NaBa2PuO6 (Fm-3m) by r²SCAN => nearest-neighbour Pu–O distance 1.99 Å, nearest-neighbour Na–O distance 2.27 Å, nearest-neighbour Ba–O distance 3.02 Å
CsPb2IF4 (P4/mmm) by r²SCAN => nearest-neighbour Pb–F distance 2.38 Å, nearest-neighbour Cs–F distance 3.00 Å, nearest-neighbour Pb–I distance 3.69 Å